Q: What does r2SCAN+rVV10 give for SrCrC (P4/nmm)?
A: The lightness in the CIE L*a*b* color space is 63, the a* value is 4, the b* coordinate in CIELAB colour space is 7 and the colour coordinate C* (CIELAB) is 8.

Task: estimate the r2SCAN meta-GGA result for NbAuZnAl (Pmmm).
Answer: lightness in the CIE L*a*b* color space 71, a* value -1, b* coordinate in CIELAB colour space 0.00 and colour coordinate C* (CIELAB) 1

Task: estimate the r2SCAN meta-GGA result for SrAgGa (P-6m2).
Answer: lightness in the CIE L*a*b* color space 83, a* value 1, b* coordinate in CIELAB colour space -1 and colour coordinate C* (CIELAB) 1

Task: estimate the r2SCAN meta-GGA result for InGa₂Sn₄ (Cmmm).
Answer: lightness in the CIE L*a*b* color space 93, a* value 0.00, b* coordinate in CIELAB colour space 0.00 and colour coordinate C* (CIELAB) 0.00

Q: What does r2SCAN meta-GGA give for YCoAl₄ (Cmcm)?
A: The lightness in the CIE L*a*b* color space is 79, the a* value is -1, the b* coordinate in CIELAB colour space is 0.00 and the colour coordinate C* (CIELAB) is 1.

Task: estimate the r2SCAN+rVV10 result for La₃ScSb₅ (P6₃/mcm).
Answer: lightness in the CIE L*a*b* color space 74, a* value 1, b* coordinate in CIELAB colour space -1 and colour coordinate C* (CIELAB) 1

Q: What does r2SCAN meta-GGA give for Y₃Ni₂Zn₄ (C2/m)?
A: The lightness in the CIE L*a*b* color space is 82, the a* value is 1, the b* coordinate in CIELAB colour space is 2 and the colour coordinate C* (CIELAB) is 2.

Task: estimate the r2SCAN meta-GGA result for URuSb₂ (P4/nmm).
Answer: lightness in the CIE L*a*b* color space 79, b* coordinate in CIELAB colour space 5 and colour coordinate C* (CIELAB) 6

Q: What does r2SCAN meta-GGA give for LaSc2 (P-3m1)?
A: The lightness in the CIE L*a*b* color space is 85, the a* value is 1, the b* coordinate in CIELAB colour space is 1 and the colour coordinate C* (CIELAB) is 1.

Task: estimate the r2SCAN meta-GGA result for Ag₃Au₈In (P2/m).
Answer: lightness in the CIE L*a*b* color space 88, a* value 4, b* coordinate in CIELAB colour space 23 and colour coordinate C* (CIELAB) 23

Q: What does r2SCAN meta-GGA give for Mg8Pd2Al (C2/m)?
A: The lightness in the CIE L*a*b* color space is 94, the a* value is -1, the b* coordinate in CIELAB colour space is 1 and the colour coordinate C* (CIELAB) is 1.

Q: What does r2SCAN meta-GGA give for Gd₃RhAl₃Ge₂ (P6̄2m)?
A: The lightness in the CIE L*a*b* color space is 75, the a* value is 1, the b* coordinate in CIELAB colour space is 0.00 and the colour coordinate C* (CIELAB) is 1.

Q: What does r2SCAN meta-GGA give for Ta₂MoRh (Fm3̄m)?
A: The lightness in the CIE L*a*b* color space is 81, the a* value is -2, the b* coordinate in CIELAB colour space is -6 and the colour coordinate C* (CIELAB) is 6.

Task: estimate the r2SCAN meta-GGA result for Ca5PdAu4 (P4/mmm).
Answer: lightness in the CIE L*a*b* color space 78, a* value 5, b* coordinate in CIELAB colour space 6 and colour coordinate C* (CIELAB) 8

Task: estimate the r2SCAN+rVV10 result for AuAlBr₅ (C2/c).
Answer: lightness in the CIE L*a*b* color space 38, a* value 13, b* coordinate in CIELAB colour space -3 and colour coordinate C* (CIELAB) 14

Q: What does r2SCAN meta-GGA give for ScCuZn₁₁ (C2/m)?
A: The lightness in the CIE L*a*b* color space is 82, the a* value is 2, the b* coordinate in CIELAB colour space is -3 and the colour coordinate C* (CIELAB) is 4.

Task: estimate the r2SCAN meta-GGA result for Ni4AuZn3 (Pmma).
Answer: lightness in the CIE L*a*b* color space 79, a* value 0.00, b* coordinate in CIELAB colour space 8 and colour coordinate C* (CIELAB) 8

Task: estimate the r2SCAN meta-GGA result for Sc₂HfInC (P4/mmm).
Answer: lightness in the CIE L*a*b* color space 75, a* value 2, b* coordinate in CIELAB colour space -7 and colour coordinate C* (CIELAB) 7

Q: What does r2SCAN meta-GGA give for LaRhCuGa₂ (P4/nmm)?
A: The lightness in the CIE L*a*b* color space is 80, the a* value is 2, the b* coordinate in CIELAB colour space is 3 and the colour coordinate C* (CIELAB) is 4.

Q: What does r2SCAN meta-GGA give for LaCu4In8 (I4/mmm)?
A: The lightness in the CIE L*a*b* color space is 88, the a* value is 1, the b* coordinate in CIELAB colour space is 0.00 and the colour coordinate C* (CIELAB) is 1.

Task: estimate the r2SCAN meta-GGA result for PdRh₃Te₆ (R3).
Answer: lightness in the CIE L*a*b* color space 77, a* value -1, b* coordinate in CIELAB colour space -2 and colour coordinate C* (CIELAB) 2

Task: estimate the r2SCAN meta-GGA result for YCuZnSi2 (I-4m2).
Answer: lightness in the CIE L*a*b* color space 76, a* value 2, b* coordinate in CIELAB colour space -1 and colour coordinate C* (CIELAB) 2

Q: What does r2SCAN meta-GGA give for CaRh₆P₄ (P6̄m2)?
A: The lightness in the CIE L*a*b* color space is 76, the a* value is 1, the b* coordinate in CIELAB colour space is -3 and the colour coordinate C* (CIELAB) is 3.

Task: estimate the r2SCAN meta-GGA result for La₂In₃Sn₃ (Pmmm).
Answer: lightness in the CIE L*a*b* color space 87, a* value 1, b* coordinate in CIELAB colour space 5 and colour coordinate C* (CIELAB) 5